Simulation summary

formula  symmetry  functional  magnetic moment [μ_B/atom]
SrY₇  Fm3̄m, No. 225  DFT-r2SCAN  0.00
PdSeO4  C2/c  r²SCAN+rVV10  0.00
RuCo₃  P6̄m2, No. 187  DFT (LDA)  0.91
NaAg2NpCl8  P-1  r²SCAN+rVV10  0.17
La₃ZnSn₂  Pnma, No. 62  DFT-r2SCAN  0.17
Pu₃Ir₄P₄  Immm, No. 71  DFT-r2SCAN  0.48
NaPd₃S₄  Pm3̄n, No. 223  DFT-r2SCAN  0.00
Al2VO4  I-42d  DFT-HSE06  0.00